First-principles data

R-3m Sr3V2O8(01-12) on Fd-3m Si(100), fit 2 / r²SCAN+rVV10 with HSE06 band edges / valence offset (film less substrate): -4.07 eV / conduction offset (film less substrate): 0.0443 eV
C<sub>8</sub>H<sub>14</sub>N<sub>4</sub>O<sub>4</sub>S<sub>2</sub>Zn (#15) / r²SCAN+rVV10 / elastic constant (C11): 24.2 GPa / elastic constant (C12): 16.8 GPa / elastic constant (C13): 13.4 GPa / elastic constant (C22): 26.2 GPa / elastic constant (C23): 15.3 GPa / elastic constant (C33): 25.6 GPa
Ba<sub>3</sub>Bi<sub>2</sub>Se<sub>6</sub> (#12) / r²SCAN+rVV10 / energy above hull: 50 meV/atom / cohesive energy: 4.03 eV/atom / density: 5.99 g/cm³ / formation energy with spin-orbit coupling: -1.433 eV/atom
melt-quenched amorphous (GeO<sub>2</sub>)<sub>0.77</sub>(SiO<sub>2</sub>)<sub>0.16</sub>(Bi<sub>2</sub>O<sub>3</sub>)<sub>0.07</sub> / r²SCAN+rVV10 (remark: a learned potential made the glass; the cells have voids; this method failed its lab check; its conductivities tend to be low) / Allen-Feldman thermal conductivity (100 K): 0.309 W/(m K) / Allen-Feldman thermal conductivity (150 K): 0.387 W/(m K) / Allen-Feldman thermal conductivity (200 K): 0.434 W/(m K) / Allen-Feldman thermal conductivity (250 K): 0.467 W/(m K) / Allen-Feldman thermal conductivity (400 K): 0.522 W/(m K) / Allen-Feldman thermal conductivity (500 K): 0.541 W/(m K)
LuS(100)/AlGaN<sub>2</sub>(100) [wurtzite (11-20)] / r²SCAN+rVV10 / shortest distance across: 2.33 Å / interface dipole: -0.416 eV
ScZrRuIr (#216) / PET-OMat-S (machine-learned potential) / lowest optical phonon at the zone centre (negative if imaginary): 152.8 cm⁻¹
Ba<sub>4</sub>NpZr<sub>3</sub>O<sub>12</sub> (#229) / r²SCAN shifted to the HSE06 gap / onset of direct absorption at 10 per μm: 6.30 eV / direct absorption at 589 nm: 0.00 per μm / efficiency of an ideal solar cell 0.5 μm thick by direct absorption: 2.5 %
ScZr9In2 (P4/mmm), Cd substituting for In, 1 in 8 / PET-OMat-S (machine-learned potential) / substitution energy: 0.59 eV